With r²SCAN, we obtain for LaPtCu4 (F-43m) a bare intraband plasma frequency ħω_p of 4.15 eV, a first (lowest) plasmon energy of 11.21 eV, a plasmonic quality factor −ε$_{1}$/ε$_{2}$ at 633 nm of 0.05, a solar absorptance of an opaque sample of 41 %, a daylight transmission at 10 nm thickness of 29 % and a mean imaginary part of the interband dielectric function from 800 to 2500 nm of 41.

Calculations on Ba$_{2}$Pd$_{4}$AgIn$_{3}$ (P-4m2) with r²SCAN yield a bare intraband plasma frequency ħω_p of 4.19 eV, a lowest bare plasma energy over all polarisations of 3.11 eV, a first (lowest) plasmon energy of 9.24 eV, a plasmonic quality factor −ε$_{1}$/ε$_{2}$ at 633 nm of 0.78, a solar absorptance of an opaque sample of 36 % and a daylight transmission at 10 nm thickness of 43 %.